Computed values

When a (101̄0) slab of LaAg₂Sn (P6₃/mmc, No. 194) (12.4 Å thick film) is calculated with GGA-PBEsol, the computed VBM–CBM gap is 0.00 eV.
We ran r2SCAN meta-GGA on a (010) slab of Sr₂Pt₂Ge (Fdd2, No. 43) (top layer a half-occupied layer of Ge, then Sr) and found that its surface energy per unit area is 0.87 J m-2.
When CsZn2MnI8 (R-3) is calculated with r²SCAN+U+rVV10, the Zn quadrupolar coupling magnitude is 4.06 MHz, the Zn NQR frequency ν_NQR (highest line) is 1.22 MHz, the zz component of the Mn electric-field-gradient tensor in its principal axis system is -0.37 ×10²¹ V/m², the η of the EFG at Mn is 0.00, the Mn quadrupolar coupling magnitude is 2.92 MHz and the Mn NQR frequency ν_NQR (highest line) is 0.875 MHz.
We ran r²SCAN+rVV10 on Pm-3m ZrRh3(100) on P-6m2 WC(10-10) and found that its W_sep is 5.81 J m-2, its minimum distance across the interface d_min is 2.15 Å and its work function difference (ZrRh₃ minus WC) is -0.991 eV.
When electrons in the conduction band of Y₂Hf₂O₅Se₂ (I4/mmm, No. 139) is calculated with HSE06 with spin–orbit coupling, the maximum S²σ/τ at room temperature for abs(S) ≥ 100 μV/K is 5.5 ×10¹⁰ W/(m K² s).
When Ca₂CdZn₃Te₆ (P3m1, No. 156) is calculated with HSE06 hybrid DFT, the computed min. direct gap is 2.022 eV and the directional harmonic mean hole mass ⟨1/m_h*⟩⁻¹ is 0.396 m_0.
We ran PET-OMat-S (machine-learned potential) on Cd₅S₄Se (R3m, No. 160) (at p = 6 GPa) and found that its lowest zone-center optical phonon frequency (negative if imaginary) is 20.53 1/cm.
When α-strontium cyanamide (Pnma, No. 62) is calculated with r2SCAN meta-GGA, the average second-order on-site IFC of Sr atoms is 105 N/m, the average second-order on-site IFC of C atoms is 854 N/m and the average second-order on-site IFC of N atoms is 475 N/m.
We ran r²SCAN and r²SCAN+rVV10 on ThNBr (thorium nitride bromide) (P4/nmm, No. 129) and found that its static ε_r is 19.9.
We ran a learned potential on amorphous Si63Ta37 oxide and found that its mass density ρ_m is 3.945 g/cm3, its number density is 63.287 atoms/nm³ and its mean cation co-ordination number is 4.446.
We ran r²SCAN+U+rVV10 on ScCrBr₆ (P3̄1c, No. 163) and found that its Cr quadrupolar coupling magnitude is 0.747 MHz, its Cr NQR frequency ν_NQR (highest line) is 0.373 MHz, its zz component of the Br electric-field-gradient tensor in its principal axis system is 20.7 ×10²¹ V/m², its η of the EFG at Br is 0.97, its Br quadrupolar coupling magnitude is 155 MHz and its Br NQR frequency ν_NQR (highest line) is 88.7 MHz.
When Sr₄ZnGa₂ (I4/mmm, No. 139) is calculated with r2SCAN meta-GGA, the mean net atomic charge of Sr from Bader analysis is 1.22 e, the mean net atomic charge of Zn from Bader analysis is -1.42 e and the mean net atomic charge of Ga from Bader analysis is -1.73 e.